Computed values

MN15-L gives hexagonal KBC (space group P-6m2, hexagonal) a calculated VBM–CBM gap of 0.4 eV.
hybrid DFT (HSE06) gives a (010) slab of MnFe3Co (thickness ≈ 8 Å, indices referred to the ordered cell, Pd substituted for the outermost Mn) a density of states within about 0.2 eV of the Fermi energy of 0.400 states/eV per atom, a spin polarization near EF of -46.31 % and a max. atomic spin moment ms of 3.584 μ_B.